1. tetragonal HfSiO₄ (110)/cubic TiN (100): r2SCAN+rVV10 (remark: an idealized interface; this method failed its lab check) inverse interface capacitance 1/C_i (ions frozen) -0.7 m²/F, EOT adder in the frozen-ion approximation -0.3 angstrom